First-principles data

BaAu2F12 in P-4m2, holes by HSE06+SOC => maximum PF/τ at 300 K 9.5 ×10¹⁰ W/(m K² s), maximum PF/τ at 600 K 15 ×10¹⁰ W/(m K² s), maximum PF/τ at 900 K 15 ×10¹⁰ W/(m K² s)
Cd2TeSe in P3m1, holes by HSE06+SOC => maximum PF/τ at 300 K 3.7 ×10¹⁰ W/(m K² s), maximum PF/τ at 600 K 10 ×10¹⁰ W/(m K² s), maximum PF/τ at 900 K 18 ×10¹⁰ W/(m K² s)
HgCu2SiSe2S2 in C2, #5, hole carriers by r²SCAN+SOC (remark: The undoped crystal's own electrons and holes change the coefficient by 10 μV/K or more up to 10¹⁸ per cm³ at 600 K and up to 10¹⁹ at 900 K, and the second set's often at heavier doping and lower temperature too. Those values, of which some even have their sign reversed, hang on the gap, and on giving electrons and holes the same relaxation time. r2SCAN usually makes a gap too narrow. HSE06 gives these bands a gap of 1.19 eV) => peak thermoelectric power factor per relaxation time at 300 K for a thermopower magnitude of 100 μV/K or more 20 ×10¹⁰ W/(m K² s)
Sr2Sn(Se4)(OH)6·6H2O in P-1, #2, hole carriers by HSE06+SOC => maximum PF/τ at 300 K 8.3 ×10¹⁰ W/(m K² s), maximum PF/τ at 600 K 14 ×10¹⁰ W/(m K² s), maximum PF/τ at 900 K 15 ×10¹⁰ W/(m K² s)
GeSb2Se4 in R-3m, #166, hole carriers by HSE06+SOC => peak thermoelectric power factor per relaxation time at 300 K for a thermopower magnitude of 100 μV/K or more 2.1 ×10¹⁰ W/(m K² s)
CaPb3 in Pm-3m, electrons by HSE06+SOC => maximum PF/τ at 300 K 39 ×10¹⁰ W/(m K² s), maximum PF/τ at 600 K 77 ×10¹⁰ W/(m K² s), maximum PF/τ at 900 K 74 ×10¹⁰ W/(m K² s)
AlZn2O2N in Cmc21, #36, negative charge carriers (e⁻) by HSE06+SOC => maximum PF/τ at 300 K 2.2 ×10¹⁰ W/(m K² s), maximum PF/τ at 600 K 6.1 ×10¹⁰ W/(m K² s), maximum PF/τ at 900 K 11 ×10¹⁰ W/(m K² s)
AlAgTeSe in Cc, #9, negative charge carriers (e⁻) by r²SCAN+SOC => peak thermoelectric power factor per relaxation time at 900 K for a thermopower magnitude of 100 μV/K or more 7.5 ×10¹⁰ W/(m K² s)
ZnAg2GeTe4 in I-4, #82, hole carriers by HSE06+SOC => maximum PF/τ at 300 K 4.7 ×10¹⁰ W/(m K² s), maximum PF/τ at 600 K 15 ×10¹⁰ W/(m K² s), maximum PF/τ at 900 K 29 ×10¹⁰ W/(m K² s)
BiSnSr2P in P21/m, #11, negative charge carriers (e⁻) by r²SCAN+SOC (remark: The undoped crystal's own electrons and holes change the coefficient by 10 μV/K or more up to 10¹⁸ per cm³ at 600 K and up to 10¹⁹ at 900 K, and the second set's often at heavier doping and lower temperature too. Those values hang on the gap, and on giving electrons and holes the same relaxation time. r2SCAN usually makes a gap too narrow. HSE06 gives these bands a gap of 0.40 eV) => maximum PF/τ at 300 K 8.3 ×10¹⁰ W/(m K² s), maximum PF/τ at 900 K 29 ×10¹⁰ W/(m K² s)
AlNaF4 in Cmcm, #63, hole carriers by r²SCAN+SOC => maximum PF/τ at 300 K 19 ×10¹⁰ W/(m K² s), maximum PF/τ at 600 K 32 ×10¹⁰ W/(m K² s), maximum PF/τ at 900 K 40 ×10¹⁰ W/(m K² s)
MgTe2O5 in Pbcn, electrons by r²SCAN+SOC => maximum PF/τ at 300 K 8.1 ×10¹⁰ W/(m K² s), maximum PF/τ at 600 K 17 ×10¹⁰ W/(m K² s)
cubic Hf3N4 in I-43d, #220, hole carriers by r²SCAN+SOC => peak thermoelectric power factor per relaxation time at 600 K for a thermopower magnitude of 100 μV/K or more 22 ×10¹⁰ W/(m K² s)
ScAgBaS3 in P21/m, #11, negative charge carriers (e⁻) by r²SCAN+SOC (remark: The undoped crystal's own electrons and holes change the coefficient by 10 μV/K or more up to 10¹⁸ per cm³ at 900 K, and the second set's often at heavier doping and lower temperature too. Those values hang on the gap, and on giving electrons and holes the same relaxation time. r2SCAN usually makes a gap too narrow. HSE06 gives these bands a gap of 1.66 eV) => maximum PF/τ at 300 K 4.6 ×10¹⁰ W/(m K² s), maximum PF/τ at 600 K 11 ×10¹⁰ W/(m K² s), maximum PF/τ at 900 K 18 ×10¹⁰ W/(m K² s)
Hf2N2S in P-3m1, electrons by r²SCAN+SOC => maximum PF/τ at 300 K 6.1 ×10¹⁰ W/(m K² s), maximum PF/τ at 600 K 17 ×10¹⁰ W/(m K² s), maximum PF/τ at 900 K 31 ×10¹⁰ W/(m K² s)
Ta2O5 in Pmma, electrons by r²SCAN+SOC => peak thermoelectric power factor per relaxation time at 300 K for a thermopower magnitude of 100 μV/K or more 5.6 ×10¹⁰ W/(m K² s), peak thermoelectric power factor per relaxation time at 600 K for a thermopower magnitude of 100 μV/K or more 23 ×10¹⁰ W/(m K² s)